rock-salt AgCl (space group Fm-3m), +1.6% uniaxial strain along [111], other dimensions held
functional: r²SCAN
mean NN distance: 2.787 Å
shortest Cl–neighbor distance in the first coordination shell: 2.787 Å
maximum distance from Cl to its first-shell neighbors: 2.787 Å

TiPt$_{2}$S$_{3}$Se$_{3}$ (space group P3m1, #156), constrained to the ZrPt$_{2}$S$_{3}$Se$_{3}$ lattice
functional: HSE06+D3
mean NN distance: 2.452 Å
Ti-site bond length averaged over the 6 nearest neighbours: 2.518 Å

RbBrI$_{6}$ (space group R$\bar{3}$m, #166), constrained to the KBrI$_{6}$ lattice
functional: GGA-PBEsol
mean NN distance: 2.912 Å
Rb-site bond length averaged over the 6 nearest neighbours: 3.549 Å

Nb$_{2}$Sn$_{3}$S$_{10}$ (space group C2/m, #12), sheared by +3% between the [010] and [100] axes
functional: r2SCAN+D3(BJ)
mean NN distance: 2.436 Å
shortest Nb–neighbor distance in the first coordination shell: 2.307 Å
maximum distance from Nb to its first-shell neighbors: 2.672 Å

yttrium monocarbide (space group Cmcm, #63), constrained to the YB lattice
functional: GGA-PBEsol
mean NN distance: 2.159 Å
C-site bond length averaged over the 2 nearest neighbours: 1.771 Å

SrCdOSe (space group P63mc), on the lattice of BaCdOSe
functional: r²SCAN
mean NN distance: 2.393 Å
Sr-site bond length averaged over the 3 nearest neighbours: 2.560 Å

Co$_{3}$In$_{2}$O$_{8}$ (space group C2/m, #12), (110)-oriented surface, film thickness 14.8 Å
functional: r²SCAN
mean NN distance: 1.892 Å
height difference between the highest and lowest nuclei in the film: 13.79 Å
minimum distance between any two atoms: 1.724 Å

LiReO3 (space group R3c), (11-20) surface, 5.1 Å film
functional: r²SCAN
mean NN distance: 1.870 Å
height difference between the highest and lowest nuclei in the film: 4.373 Å
minimum distance between any two atoms: 1.741 Å